formula & space group & functional & result \\
\hline
Ba1 Hf1 Mg1 O6 Zr1 & Pmmm & DFT (PBE) & cell volume V 143.2 Å³; number of formula units Z 1 \\
Al2 Ca1 Ge2 & P-3m1 & DFT (PBE) & conventional cell volume 109.6 Å³; number of formula units Z 1; volume per atom 21.92 Å³ \\
Ag4 Ba1 Ge2 Si2 Sr1 & Amm2 & HSE12s & volume of the unit cell 437.6 Å³; number of formula units Z 2; volume per atom 21.88 Å³ \\
cubic cesium lead chloride & Pm-3m & PET-OMat-S (machine-learned potential) & cell volume V 188.6 Å³; number of formula units Z 1 \\